Calculated properties

According to r2SCAN meta-GGA, Cu5Ba10O17 in No. 71 (remark: the magnetic order is undecided) has a net magnetic moment of 0.39 μB/formula unit. According to r2SCAN meta-GGA, Nb3N4 in No. 221 has a total magnetic moment of 0.00 μB/formula unit. According to r2SCAN meta-GGA, Dy2B4O9 in P-1 (remark: 4f moments left out) has a total magnetic moment of 0.00 μB/formula unit. At the optB86b-vdW level, ThNBr (thorium nitride bromide) in No. 129 shows a magnetic moment of 0.00 μB per formula unit. At the r2SCAN meta-GGA level, Cu2Gd in No. 74 shows a total spin moment per formula unit of 0.00 μB. At the DFT (PBE) level, BaHfSe3 in P63/mmc shows a magnetic moment of 0.00 μB per formula unit. At the r2SCAN meta-GGA level, SiN2 in Pa-3 shows a magnetic moment of 0.00 μB/formula unit. At the DFT (PBEsol) level, CoRu2Ni in P3m1 (remark: another spin order may be lower) shows a net moment per formula unit of 1.80 μB. At the r2SCAN meta-GGA level, Be4CuLi in No. 216 shows a net moment of 0.00 μB per formula unit. At the DFT (PBE) level, MnSnNP in P3m1 (remark: another spin order may be lower) shows a net moment of 2.00 μB per formula unit. According to r2SCAN+rVV10, SnNaN in No. 186 has a total magnetic moment per formula unit of 0.00 μB. At the r2SCAN+U level, Tl3NpI8 in C222 shows a magnetic moment per formula unit of 2.96 μB. At the HSE06 hybrid DFT level, La2SrO4 in No. 62 shows a net magnetic moment of 0.00 μB/formula unit. According to DFT (PBE), Th2BiO5 in No. 12 has a net magnetic moment of 0.00 μB/formula unit. According to r2SCAN meta-GGA, ZnRh2Co in No. 119 (remark: the magnetic order is undecided) has a net moment of 3.17 μB per formula unit. According to r2SCAN meta-GGA, Ru2GdSi2 in No. 139 has a net moment per formula unit of 7.21 μB.